Calculated properties

K<sub>2</sub>YAgBr<sub>6</sub> [No. 225] by PBE => volume of the unit cell (Z = 4) 1427 Å³, volume per atom 35.67 Å³